Computed values

- C2H5Cl (P21/c, no. 14): r2SCAN+D4 cell volume (Z = 4) 330.4 Å³
- Sr2HfNbO6 (I4/m, no. 87): SevenNet-l3i5 (machine-learned potential) cell volume (Z = 2) 274.6 Å³
- La3Hg2Sn4 (C2/m, no. 12): optB88-vdW cell volume (18 atoms) 535.8 Å³
- CaLaPdAg (F-43m, no. 216): r2SCAN cell volume 395.2 Å³, number of atoms in the cell 16
- CsRbH2Br4 (I422): r2SCAN cell volume 528.8 Å³, number of formula units Z 2, volume per atom 33.05 Å³
- Sc2GeTe (P63/mmc, no. 194): r2SCAN+SOC cell volume (Z = 2) 187.2 Å³
- ScCuSnS3 (P21/m, no. 11): r2SCAN cell volume 240.8 Å³, number of atoms in the cell 12, volume per atom 20.07 Å³
- Li2CdSiS4 (I-4, no. 82): r2SCAN+D4 cell volume 328.7 Å³, number of formula units Z 2
- Ca2MgHgAs4 (I-4m2): PBEsol cell volume 349.3 Å³, number of formula units Z 2
- Ga4SnAs2Se (I-42m, no. 121): PBEsol cell volume (Z = 2) 393.4 Å³, volume per atom 24.59 Å³
- LiAs (P21/c, no. 14): r2SCAN cell volume (16 atoms) 290.4 Å³
- MnBe5Te6 (Cm, no. 8): HSE06 cell volume (Z = 2) 572.9 Å³
- MnFe2S4 (I-42m, no. 121): r2SCAN cell volume (Z = 2) 294.1 Å³, volume per atom 21.01 Å³
- CdNpF6 (P21/m, no. 11): r2SCAN cell volume 200.6 Å³, number of atoms in the cell 16, volume per atom 12.54 Å³
- Hf2SnGeO8 (Immm, no. 71): PET-OMAD-S+D3(BJ) (machine-learned potential) cell volume 274.7 Å³, number of atoms in the cell 24
- B3AsO6 (C2/c, no. 15): PBEsol cell volume 1036 Å³, number of formula units Z 8
- K3Bi3Te2SSe3 (Cm, no. 8): PET-MAD-S 1.6 (machine-learned potential) cell volume (24 atoms) 774.6 Å³
- ScAuO2 (R-3m, no. 166): BEEF-vdW cell volume (hexagonal axes) 172.8 Å³, number of formula units Z 3
- MgCd2F6 (P-31m, no. 162): PBEsol cell volume 118.6 Å³, number of atoms in the cell 9
- half-Heusler TiNiPb: SCAN cell volume (12 atoms) 211.5 Å³
- K3TaO2F4 (Imm2, no. 44): r2SCAN+rVV10 cell volume (20 atoms) 350.6 Å³
- Mg2Y3Zn (P-3m1, no. 164): HSE06 cell volume (6 atoms) 156.7 Å³
- Tl6SeI4 (P4/mnc, no. 128): rev-vdW-DF2 cell volume (Z = 2) 824.6 Å³, volume per atom 37.48 Å³
- Ba2InPO6 (Fm-3m, no. 225): LDA cell volume (40 atoms) 477.4 Å³